First-principles data

[PBEsol] Sc2Ti6N7 (space group Fm-3m, No. 225): total spin moment per formula unit = 0.00 μB
[r2SCAN] FeHgSn2 (space group P-6m2): total spin moment per formula unit = 0.00 μB
[r2SCAN] Ti25Pd27Sn26 (space group R3): total spin moment per formula unit = 0.00 μB
[WC] MnWN2 (space group P6_3/mmc, No. 194) (remark: other calculations of this phase find no net moment): total spin moment per formula unit = 2.58 μB
[r²SCAN+rVV10] HfRuTe4 (space group Pnma, No. 62): total spin moment per formula unit = 0.00 μB
[r2SCAN] W4Al (space group R-3m): total spin moment per formula unit = 0.00 μB
[PBEsol+U] SmMnSi (space group P4/nmm) (remark: other calculations of this phase find no net moment): total spin moment per formula unit = 8.19 μB
[r²SCAN+U+rVV10] BiCuNi2O6 (space group R3, No. 146): total spin moment per formula unit = 2.0 μB
[r2SCAN] Fe2BiSb2O7 (space group P2_1, No. 4) (remark: another spin order may be lower): total spin moment per formula unit = 0.89 μB
[PBE+U] YNiBO4 (space group Pnma, No. 62): total spin moment per formula unit = 0.00 μB
[r²SCAN+rVV10] Cu2HgO4 (space group I4_1/a, No. 88): total spin moment per formula unit = 0.00 μB
[r²SCAN+rVV10] CsTh2N3 (space group P-3m1): total spin moment per formula unit = 0.00 μB
[r2SCAN] Ag2HgSiSe2S2 (space group C2, No. 5): total spin moment per formula unit = 0.00 μB
[r²SCAN+U] KFe(HPO3)2 (space group P6_3mc, No. 186): total spin moment per formula unit = 0.00 μB
[r2SCAN] CaPdGa2 (space group Cmcm, No. 63): total spin moment per formula unit = 0.00 μB
[SCAN] K2Mn(SO4)2·2H2O (space group P-1, No. 2) (remark: in its own antiferromagnetic order): total spin moment per formula unit = 0.00 μB
[r2SCAN] ThInSnSb (space group P2_1/m, No. 11): total spin moment per formula unit = 0.00 μB
[r²SCAN+U] vanadium(II) fluoride (space group I4/m, No. 87): total spin moment per formula unit = 0.00 μB
[r2SCAN] Cs2HgPtF6 (space group Fm-3m, No. 225): total spin moment per formula unit = 0.00 μB
[PBE] Ba4Fe3PtO12 (space group Im-3): total spin moment per formula unit = 12.0 μB
[r2SCAN] B2 MgHg: total spin moment per formula unit = 0.00 μB
[r²SCAN+U+rVV10] Cr3O8 (space group C2/m, No. 12): total spin moment per formula unit = 0.00 μB
[r2SCAN] Ba2(O2)(OH)2 (space group C2/m, No. 12): total spin moment per formula unit = 0.00 μB
[LDA] C2CuN2S2 (space group P2_1/c, No. 14): total spin moment per formula unit = 0.00 μB
[r2SCAN] Gd3CsNa2S6 (space group C2/m) (remark: another spin order may be lower): total spin moment per formula unit = 21.0 μB
[r2SCAN] SrFe2As2 (space group I4/mmm): total spin moment per formula unit = 0.00 μB
[r2SCAN] WReB7 (space group P-3m1, No. 164): total spin moment per formula unit = 0.00 μB
[r2SCAN] Sc4Pt3Ga (space group Im-3m, No. 229): total spin moment per formula unit = 0.00 μB
[r2SCAN] Y4Rh7As6 (space group Im-3m): total spin moment per formula unit = 0.00 μB
[r2SCAN] LuCuMo2O8 (space group I-4): total spin moment per formula unit = 0.00 μB
[PBE] V13Ga3 (space group Fm-3, No. 202): total spin moment per formula unit = 0.00 μB
[r2SCAN] Ti3AlB8 (space group P6/mmm, No. 191): total spin moment per formula unit = 0.00 μB